Computed values

According to DFT-LDA, MnFePt [P3m1] has a cell volume (Z = 1) of 35.33 Å³ and a volume per atom of 11.78 Å³.
According to LAK, MgCd2Te3 [P3m1] has a cell volume (Z = 1) of 219.3 Å³ and a volume per atom of 36.55 Å³.
According to r2SCAN+rVV10, Cs3TeO4F [P-43m] has a cell volume of 229.0 Å³, a number of atoms in the cell of 9 and a volume per atom of 25.44 Å³.
According to DFT (PBEsol), Be2HgZnTe4 [Pmm2] has a cell volume of 210.1 Å³ and a number of formula units Z of 1.
At the MACE-MPA-0 (machine-learned potential) level, TaVN2 [Pmma] shows a cell volume (Z = 2) of 79.84 Å³ and a volume per atom of 9.980 Å³.
According to DFT (PBEsol), TaNbMoP3 [P-6] has a cell volume (6 atoms) of 90.26 Å³.
At the HISS level, V12AlSn3 [Fm-3] shows a cell volume of 919.9 Å³, a number of formula units Z of 4 and a volume per atom of 14.37 Å³.
At the optB86b-vdW level, KInO2 [R-3m] shows a cell volume (hexagonal axes) of 175.0 Å³, a number of atoms in the cell of 12 and a volume per atom of 14.58 Å³.